{"formula": "orthorhombic LaYNiPt", "sg": "Amm2", "xc": "DFT-r2SCAN", "DOS(E_F) [per eV per atom]": 0.73}
{"formula": "NaAg2PtCl8", "sg": "P2/m", "xc": "r2SCAN+rVV10", "DOS(E_F) [per eV per atom]": 0.18}
{"formula": "NiPt6Cu2", "sg": "Fmmm", "xc": "DFT-r2SCAN", "DOS(E_F) [per eV per atom]": 0.86}
{"formula": "CsCl-type LuIr", "xc": "DFT-r2SCAN", "DOS(E_F) [per eV per atom]": 0.31}
{"formula": "tetragonal Ni₅SnS", "sg": "P4/mmm", "xc": "DFT-r2SCAN", "DOS(E_F) [per eV per atom]": 0.63}
{"formula": "tetragonal Y₈InS₄", "sg": "I4/m", "xc": "r2SCAN+rVV10", "DOS(E_F) [per eV per atom]": 0.46}
{"formula": "tetragonal YRhBN", "sg": "P4/nmm", "xc": "DFT-r2SCAN", "DOS(E_F) [per eV per atom]": 0.27}
{"formula": "monoclinic KVS₃", "sg": "P2₁/m", "xc": "r2SCAN+rVV10", "DOS(E_F) [per eV per atom]": 0.060}
{"formula": "orthorhombic MgCrB₁₄", "sg": "Imma", "xc": "DFT-r2SCAN", "DOS(E_F) [per eV per atom]": 0.11}
{"formula": "triclinic IrTe2", "sg": "P-1", "xc": "r2SCAN+rVV10", "DOS(E_F) [per eV per atom]": 0.29}
{"formula": "HfIn", "sg": "C2/m", "xc": "DFT-r2SCAN", "DOS(E_F) [per eV per atom]": 0.50}
{"formula": "Ca2RuZnN", "sg": "P4/mmm", "xc": "DFT-r2SCAN", "DOS(E_F) [per eV per atom]": 0.44}
{"formula": "Zr2TiIn", "sg": "C2/m", "xc": "DFT-r2SCAN", "DOS(E_F) [per eV per atom]": 0.81}
{"formula": "rhombohedral Ca₃Ni₇Ga₂", "sg": "R-3m", "xc": "DFT-r2SCAN", "DOS(E_F) [per eV per atom]": 0.61}
{"formula": "monoclinic ordered RhSb₀.₂₅As₀.₇₅", "sg": "Pm", "xc": "DFT-r2SCAN", "DOS(E_F) [per eV per atom]": 0.44}
{"formula": "tetragonal Bi₂CrO₆", "sg": "P4₂/mnm", "xc": "DFT-r2SCAN", "DOS(E_F) [per eV per atom]": 0.11}
{"formula": "Cu2InTe3", "sg": "Imm2", "xc": "r2SCAN+rVV10", "DOS(E_F) [per eV per atom]": 0.42}
{"formula": "triclinic CuMnTe₃", "sg": "P-1", "xc": "DFT-r2SCAN", "DOS(E_F) [per eV per atom]": 0.55}
{"formula": "orthorhombic Ta₃V₂W", "sg": "Cmmm", "xc": "DFT-r2SCAN", "DOS(E_F) [per eV per atom]": 0.87}
{"formula": "triclinic Ba₄GaSn", "sg": "P-1", "xc": "DFT-r2SCAN", "DOS(E_F) [per eV per atom]": 0.34}
{"formula": "LuAgSn", "sg": "P63mc", "xc": "DFT-r2SCAN", "DOS(E_F) [per eV per atom]": 0.13}
{"formula": "orthorhombic Nb₆AlSn", "sg": "Amm2", "xc": "DFT-r2SCAN", "DOS(E_F) [per eV per atom]": 0.52}
{"formula": "orthorhombic Sc₅Ga₂Bi₂", "sg": "Cmce", "xc": "DFT-r2SCAN", "DOS(E_F) [per eV per atom]": 0.35}
{"formula": "orthorhombic Ta₃FeB₇", "sg": "Cmcm", "xc": "DFT-r2SCAN", "DOS(E_F) [per eV per atom]": 0.22}
{"formula": "Sc2Ni12As7", "sg": "P-6", "xc": "DFT-r2SCAN", "DOS(E_F) [per eV per atom]": 0.58}
{"formula": "orthorhombic thorium heptaphosphide", "sg": "P2₁2₁2₁", "xc": "DFT-r2SCAN", "DOS(E_F) [per eV per atom]": 0.11}
{"formula": "monoclinic La₆As₃P₂O", "sg": "C2/m", "xc": "r2SCAN+rVV10", "DOS(E_F) [per eV per atom]": 0.20}
{"formula": "tetragonal Sr₂Pd₄Ga₃Bi", "sg": "P-4m2", "xc": "DFT-r2SCAN", "DOS(E_F) [per eV per atom]": 0.41}
{"formula": "hexagonal HfTaB₄", "sg": "P6/mmm", "xc": "DFT-r2SCAN", "DOS(E_F) [per eV per atom]": 0.20}
{"formula": "Sc4Au5Al", "sg": "P4/mmm", "xc": "DFT-r2SCAN", "DOS(E_F) [per eV per atom]": 0.58}
{"formula": "monoclinic ordered Na₀.₅Li₁.₅RuO₃", "sg": "C2/m", "xc": "DFT-r2SCAN", "DOS(E_F) [per eV per atom]": 0.079}
{"formula": "tetragonal LaPdPtSi₂", "sg": "P4/nmm", "xc": "DFT-r2SCAN", "DOS(E_F) [per eV per atom]": 0.47}